DFT results

FeTl2FCl3 [No. 71] / GGA-PBEsol (remark: not the ground state) / density of states within about 0.2 eV of the Fermi level: 0.399 states/eV per atom / spin polarisation near the Fermi level: -100 % / largest spin moment on one atom: 3.394 μB
Ca2Pd9Sn3 intermetallic [No. 63] / r²SCAN / mean Bader charge (Ca): 1.44 e / mean Bader charge (Pd): -0.51 e / mean Bader charge (Sn): 0.57 e
copper(II) tetrachloroaluminate [No. 14] / r2SCAN+rVV10 / rms displacement at 298 K (Cu, a): 0.171 Å / rms displacement at 298 K (Cu, b): 0.184 Å / rms displacement at 298 K (Cu, c): 0.175 Å / rms displacement at 298 K (Al, a): 0.166 Å / rms displacement at 298 K (Al, b): 0.164 Å / rms displacement at 298 K (Al, c): 0.144 Å
Ca2La3Pt2 intermetallic [No. 12] / r²SCAN / shear modulus: 18.6 GPa / Young's modulus: 47.4 GPa / Poisson ratio: 0.27 / density: 6.61 g/cm³ / hydrostatic bulk modulus: 33.0 GPa / universal anisotropy index: 0.52
FeIr2Ge (iron iridium germanide) [No. 225] / rSCAN / density of states within about 0.2 eV of the Fermi level: 1.010 states/eV per atom / mean Fermi velocity: 3.038 10⁵ m/s / spin polarisation near the Fermi level: -41.86 % / largest spin moment on one atom: 3.190 μB
ZrRe2 intermetallic [No. 194] / PBEsol + spin-orbit coupling / phonon energy below which half of the resistivity at 77 K lies: 14 meV
SmLi3At6 [No. 12] / r2SCAN+rVV10 / formation energy: -1.2 eV per atom
Ni3Al [Pmmn] / r²SCAN / field gradient Vzz (Al): -0.21 ×10²¹ V/m² / field gradient's asymmetry (Al): 0.41 / quadrupole coupling size (Al): 0.739 MHz / highest NQR line (Al): 0.215 MHz
NbB5O10 [P21/c] / r²SCAN / electron effective mass: 7.90 electron masses
MgPd3Pt2 [P21/m] / r²SCAN / reflectance (450 nm): 60 % / reflectance (550 nm): 65 % / reflectance (633 nm): 69 % / reflectance (650 nm): 70 %
GaAl2P3O12 [No. 5] / r²SCAN / electron Frohlich coupling: 2.22 / electron polaron binding: 184 meV / electron polaron mass: 0.94 m_e / hole Frohlich coupling: 8.92 / mean longitudinal polar phonon: 80 meV
Y6FeSe2 (yttrium iron selenide) [No. 189] / r²SCAN / magnetisation: 0.050 T / spin polarisation at Fermi level: -20 %
MoNi5 intermetallic [No. 65], at 2 GPa / GGA-PBEsol / lowest optical phonon at the zone centre (negative if imaginary): 174.8 cm⁻¹
Zn3BeTe3S [No. 160] / r²SCAN / longitudinal speed of sound in a polycrystal: 4.351 km/s / transverse speed of sound in a polycrystal: 2.434 km/s / elastic Debye temperature: 277.9 K
CrLa6Ge2S14 [No. 1] / HSE / calculated band gap: 1.9 eV
Cd5TeS4 [No. 119] / r2SCAN and r2SCAN+rVV10 / largest Pockels coefficient: 3.56 pm/V / largest n3r: 52.7 pm/V / largest n3r over the permittivity along the field: 5.51 pm/V